Calculated properties

Hf4Ir3Cu [I4/mmm], Zr substituting for Hf, 5% Zr by r²SCAN -> electronic DOS in a window of about ±0.4 eV centered on the Fermi energy 0.552 states/eV per atom
W₂AmFrO₈ [P1̄] by r2SCAN+U -> mean atoms-in-molecules (AIM) basin volume for Fr 31.7 Å3, mean atoms-in-molecules (AIM) basin volume for Am 17.7 Å3, mean atoms-in-molecules (AIM) basin volume for W 9.1 Å3, mean atoms-in-molecules (AIM) basin volume for O 13.4 Å3
AgMg₃Ca₂ [P6₃/mmc] by r²SCAN -> absorptive part ε2 of the interband dielectric function averaged from 800 to 2500 nm 35
CuSe [Cmcm] by r²SCAN -> reflection dip wavelength λ_dip 660 nm, minimum reflectance of the dip 25 %
Sr5NbN4F2 [Amm2] by r²SCAN -> shear modulus G 28.7 GPa, modulus of elasticity in tension 75.4 GPa, negative ratio of transverse to axial strain 0.31, ρ_calc 4.58 g/cm3, hydrostatic bulk modulus 66.4 GPa, universal anisotropy index A^U 0.60
Cu4ZnAl [C2/m] by LDA (remark: doubtful: it includes the strain energy of another functional's geometry) -> enthalpy of formation -0.14 eV atom⁻¹
MgMn3Pd4 [Fmmm] by r²SCAN -> maximum spin moment within an atomic sphere 4.16 Bohr magnetons
Al₃TiSc₄ [P4/mmm] by r²SCAN -> electronic DOS in a window of about ±0.4 eV centered on the Fermi energy 0.520 states/eV per atom, spin polarization ratio near the Fermi energy 0.18 %, maximum site-projected spin moment 1.629 Bohr magnetons